First-principles data

At the r2SCAN level, Zr2InSb3 (space group P-4m2, #115) shows an electric field gradient V_zz at Zr of 1.48 ×10²¹ V/m², a zirconium electric field gradient (EFG) asymmetry parameter of 0.35, an absolute value of the nuclear quadrupole coupling constant of zirconium of 6.31 MHz, a maximum zirconium nuclear quadrupole resonance (NQR) frequency of 1.85 MHz, an electric field gradient V_zz at In of -15.8 ×10²¹ V/m² and an indium electric field gradient (EFG) asymmetry parameter of 0.00. According to HSE06, YAl(BO3)2 (space group Ibam, #72) has a computed minimum vertical gap between the valence and conduction bands of 6.55 eV. According to r2SCAN, NbWMo14 (space group P4/mmm, #123) has an electric field gradient V_zz at Nb of -0.43 ×10²¹ V/m², a niobium electric field gradient (EFG) asymmetry parameter of 0.00, an absolute value of the nuclear quadrupole coupling constant of niobium of 3.29 MHz and a maximum niobium nuclear quadrupole resonance (NQR) frequency of 0.548 MHz. According to r2SCAN, LiSi3P3 (space group Pbam, #55) has a crystal density of 2.23 g cm⁻³, a signed distance to the hull of all other phases (positive above) of 44 meV/atom and a cohesive energy E_c of 3.96 eV atom⁻¹. According to r2SCAN and HSE06, mercury cobalt thiocyanate (space group I-4, #82) has a high-frequency dielectric constant of 3.56, a lattice contribution to the permittivity ε_latt of 1.83, a n of 1.89, an optical birefringence of 0.218, a below-bandgap Fresnel reflectance of 0.094 and an optical polarizability of 31.1 Å³ per formula unit. At the HSE06 + spin-orbit coupling level, CsGeTaS5 (space group P-1, #2) shows a thermopower S (undoped, best-conducting direction, 900 K) of -919 μV/K, a thermopower S at 900 K (undoped, direction of second-highest electrical conductivity) of 287 μV/K and an undoped Seebeck coefficient along the third-best conducting direction at 900 K of 445 μV/K. At the r2SCAN level, Ba4Cu3Ag (space group Pmm2, #25) shows a computed energy band gap of 0.00 eV. At the WC level, the (1 0 0) facet of La3CoBi (space group I4/mcm, #140) (t_film = 7.4 Å) shows a work function of 1.53 eV. According to r2SCAN, Ir-193 Mossbauer data on YIr2Al9 (space group I41/amd, #141) has an Ir Mössbauer isomer shift with respect to iridium metal of 0.55 mm/s. According to r2SCAN, BaCuIn2Sn (space group I4mm, #107) has a resistivity ρ at 300 K of 22.0 μΩ cm. At the MACE-MPA-0 (machine-learned potential) level, TiRu4Al3 (space group P4/mmm, #123) shows a relative energy vs. I4/mmm ordering of 24.67 meV/atom. According to r2SCAN, the (2 0 1) facet of FeRh6In3 (space group P21/m, #11) has a work function of 4.32 eV.